First-principles data

Task: estimate the vdW-DF3-opt1 result for tetragonal GeSc2Te4 in I-4m2, no. 119.
Answer: cell volume (14 atoms) 396.7 Å³

Task: estimate the PET-OMat-S (machine-learned potential) result for orthorhombic CoNi2Si6 in Cmmm, no. 65.
Answer: unit cell volume 469.5 Å³ and number of atoms in the cell 36

Q: What does GGA-PBEsol give for tetragonal SnS in P42/mmc, no. 131?
A: The unit-cell volume (4 atoms) is 102.2 Å³ and the volume per atom is 25.55 Å³.

Q: What does DFT-LDA give for orthorhombic AlPt2In in Cmcm, no. 63?
A: The cell volume V is 270.4 Å³, the number of formula units Z is 4 and the volume per atom is 16.90 Å³.

Task: estimate the GGA-PBEsol result for tetragonal CaLaAuGa in P4/nmm, no. 129.
Answer: cell volume 194.5 Å³ and number of formula units Z 2

Q: What does r²SCAN give for AgCoSe2 in C2/m?
A: The volume of the conventional unit cell is 160.5 Å³ and the number of atoms in the cell is 8.

Task: estimate the optB88-vdW result for A15 Ta3Sn.
Answer: conventional cell volume (8 atoms) 150.4 Å³

Q: What does r2SCAN+rVV10 give for triclinic CuSb2F12 in P-1, no. 2?
A: The cell volume V (Z = 1) is 190.8 Å³.

Q: What does r2SCAN+D4 give for orthorhombic perovskite LaGaO3?
A: The volume of the unit cell (20 atoms) is 234.6 Å³.

Q: What does r²SCAN give for cubic Fe5Co3 in Im-3m, no. 229?
A: The unit-cell volume is 182.4 Å³ and the number of formula units Z is 2.

Task: estimate the GFN1-xTB (tight binding) result for monoclinic SnSi3C2Ge2 in Pm, no. 6 (remark: doubtful: it relaxed to a cell whose proportions differ from the given one's by over 8%).
Answer: unit-cell volume (8 atoms) 127.5 Å³

Q: What does GGA-PBEsol give for hexagonal SrNiCuSi in P-6m2, no. 187?
A: The cell volume V is 148.0 Å³ and the number of formula units Z is 2.

Q: What does SevenNet-l3i5+D3(BJ) (machine-learned potential) give for AgGeNS in C2/c?
A: The unit cell volume is 626.7 Å³, the number of atoms in the cell is 32 and the volume per atom is 19.58 Å³.

Q: What does GGA-PBEsol give for rhombohedral Y2InGaO6 in R3, no. 146?
A: The unit-cell volume (hexagonal axes) is 381.6 Å³ and the number of atoms in the cell is 30.

Task: estimate the LAK result for tetragonal MgSc2Se4 in P-42m, no. 111.
Answer: cell volume V (Z = 1) 210.2 Å³

Task: estimate the r2SCAN+rVV10 result for rhombohedral RbTmS2 in R-3m, no. 166.
Answer: volume of the conventional unit cell (hexagonal axes, Z = 3) 313.1 Å³ and volume per atom 26.09 Å³

Q: What does SCAN+rVV10 give for orthorhombic K2Li2TiSe4 in C222, no. 21?
A: The conventional cell volume (Z = 2) is 473.8 Å³.

Q: What does Stillinger-Weber (force field) give for CdHg2ZnTe4 in Pmm2?
A: The volume of the conventional unit cell (8 atoms) is 258.8 Å³ and the volume per atom is 32.34 Å³.

Task: estimate the GGA-PBEsol result for Mn3Fe7Ni2Pd2 in P4mm (remark: doubtful).
Answer: volume of the unit cell 158.1 Å³ and number of atoms in the cell 14

Q: What does SevenNet-0 (machine-learned potential) give for tetragonal SrPbSn2O6 in P4/mmm, no. 123?
A: The unit cell volume (Z = 1) is 139.6 Å³ and the volume per atom is 13.96 Å³.

Task: estimate the GGA-PBEsol result for hexagonal La3RhAg2In3 in P-62m, no. 189.
Answer: volume of the unit cell (9 atoms) 216.9 Å³ and volume per atom 24.10 Å³

Q: What does r²SCAN give for tetragonal Hg2SnSiP4 in I-4, no. 82?
A: The unit cell volume is 371.7 Å³, the number of formula units Z is 2 and the volume per atom is 23.23 Å³.

Task: estimate the r²SCAN result for triclinic Mn4FeIr in P-1, no. 2.
Answer: unit cell volume 81.78 Å³ and number of formula units Z 1

Q: What does GFN1-xTB (tight binding) give for Ti5CN4 in Immm?
A: The unit cell volume (Z = 2) is 186.7 Å³ and the volume per atom is 9.335 Å³.

Task: estimate the GFN1-xTB (tight binding) result for tetragonal Ga4AlNAs4 in I-4m2, no. 119.
Answer: volume of the unit cell 418.3 Å³ and number of formula units Z 2

Task: estimate the r²SCAN result for monoclinic In2GaAlS6 in C2/c, no. 15.
Answer: conventional cell volume 923.6 Å³ and number of formula units Z 4

Task: estimate the r²SCAN result for Ca4AgTe5 in I4/m.
Answer: conventional cell volume 625.8 Å³, number of atoms in the cell 20 and volume per atom 31.29 Å³

Task: estimate the r²SCAN result for orthorhombic SrLa3MgAlO8 in Amm2, no. 38.
Answer: cell volume V (28 atoms) 368.2 Å³

Q: What does r²SCAN give for monoclinic RbAlTiO4 in C2, no. 5?
A: The cell volume V (Z = 6) is 781.2 Å³.

Q: What does GGA-PBEsol give for orthorhombic Rh5NiAl6 in Cmmm, no. 65?
A: The unit cell volume is 310.8 Å³, the number of atoms in the cell is 24 and the volume per atom is 12.95 Å³.

Q: What does GGA-PBEsol give for KCuS in Cmcm?
A: The unit cell volume is 251.8 Å³ and the number of atoms in the cell is 12.

Task: estimate the r2SCAN+rVV10 result for monoclinic In2SnBi2 in C2/m, no. 12.
Answer: unit-cell volume (Z = 4) 582.4 Å³